Computed values

* CdSn5O6 (Pmm2), sheet, 2 layers: r²SCAN+D3(BJ) energy of cleavage 0.66 J/m2
* Mo4S3Se5 (#8), 2D form, 1 layer thick: SevenNet-0+D3(BJ) (machine-learned potential) energy of cleavage 0.49 J/m2
* brucite-type CdH2O2, 2D form, number of layers: 4: MACE-MPA-0+D3(BJ) (machine-learned potential) energy of cleavage 0.47 J/m2
* In4SSe3 (#6), 2D form, 1 layer thick: PBE+D3(BJ) energy of cleavage 0.30 J/m2
* GaInS2 (#186), 2D form, number of layers: 2: SevenNet-0+D3(BJ) (machine-learned potential) energy of cleavage 0.29 J/m2
* OPb (#129), 2D form, number of layers: 4: rVV10 energy of cleavage 0.46 J/m2
* α-Cl3Ti (#148), 2D form, 1 layer thick: rev-vdW-DF2 energy of cleavage 0.23 J/m2
* Ga2S4Zn (#166), 2D form, number of layers: 2: PET-OMAD-S+D3(BJ) (machine-learned potential) energy of cleavage 0.42 J/m2
* Ga2SSe (#164), 2D form, 1 layer thick: PET-OMAD-S+D3(BJ) (machine-learned potential) energy of cleavage 0.46 J/m2
* MoSeTe (#62), 2D form, number of layers: 3: PBE+D3(BJ) energy of cleavage 0.63 J/m2
* SSeSn (#186), 2D form, number of layers: 3: PET-OMat-S+D3(BJ) (machine-learned potential) energy of cleavage 0.36 J/m2
* GaInSSe (#160), 2D form, number of layers: 3: PET-OMAD-S+D3(BJ) (machine-learned potential) energy of cleavage 0.50 J/m2